Computed values

tetragonal La2H5 [P4/nmm, No. 129] was studied in r2SCAN+rVV10, where its largest principal plasma frequency equals 2.93 eV and its largest minus smallest principal plasma frequency equals 1.22 eV.
orthorhombic CuHgSI [Pmc2_1, No. 26] was studied in r2SCAN+D4, where its minimum splitting between the top two valence bands near the VBM equals 0.00 eV, its minimum eigenvalue of the hole effective-mass tensor equals 0.39 m₀, its effective hole mass m_h* along the direction of largest mass equals 14.3 m₀ and its energy separation to the next band at the valence band maximum equals 0.21 eV.
Measurements on NaSbSe2 (β, NaCl type, high-temperature modification, Fm-3m) find a density of 4.73 g/cm³ (X-ray density). Within r2SCAN+rVV10, NaSbSe2 [Cc] is found to have a D_calc of 4.62 g/cm³ and a cohesive energy of the solid of 3.07 eV/atom.
Within r2SCAN, cubic AcPaO4 [Fd-3m, No. 227] is found to have a net magnetic moment μ of 0.0 μB/atom.
CuBr:Li (N_Li = 10^15 cm⁻³, T_growth = 150 °C, anion share = 1) was studied in HSE (33% exact exchange) defect energies with mass action (remark: an upper limit), where its log10 of the compensating charge concentration in cm⁻³ equals 12.
Within optB88-vdW, tetragonal ScInN2 [P-4m2, No. 115] (remark: doubtful: it includes the strain energy of another functional's geometry) is found to have a formation energy from the elements of -0.9 eV/atom.
Within r2SCAN, orthorhombic LiLaPtIn3 [Cmcm, No. 63] (spin-unpolarized) is found to have a D_calc of 7.97 g/cm³, a cohesive energy of the solid of 3.72 eV/atom and an electronic density of states at the Fermi level N(E_F) of 0.44 per eV per atom.
In experiments on unstrained W (Im-3m), the band gap is 0 eV (a metal, no gap). W [Im-3m] (-2% biaxial strain in the (111) plane) was studied in PBEsol, where its computed VBM–CBM gap equals 0.0 eV.
Within r2SCAN, orthorhombic Zn2PdO4 [Imma, No. 74] is found to have a net magnetic moment μ of 0.0 μB/atom.
tetragonal KIF4 (potassium tetrafluoroiodate(III)) [I4/mcm, No. 140] was studied in PBE0, where its computed E_g (direct) equals 5.36 eV, its D_calc equals 3.36 g/cm³ and its formation energy ΔE_cp relative to the most competing phases equals -23 meV per atom.
Within r2SCAN, BaIr2Zn [R-3m] (remark: the magnetic order is undecided) is found to have a maximum local magnetic moment of 0.13 μ_B, a saturation magnetisation μ_0M_s of 0.04 T, an absolute spin polarisation at the Fermi level of 44 % and an energy by which FM order is favored over the best competing order of 1 meV per magnetic atom.
Within Boltzmann equation in PET-OMAD, on a structure that the potential relaxed and DFT didn't, HfSeS [P-3m1] (temperature: 300) is found to have a κ_C/(κ_P + κ_C) at 300 K (phonon BTE, ML potential) of 1 %, a proportion of heat-carrying phonon scattering due to 4-phonon interactions at 300 K (Peierls-Boltzmann equation, machine-learning force field) of 8 % and a phonon MFP at 50% of cumulative κ_L at 300 K from the Boltzmann transport equation with an MLIP of 50.3 nm.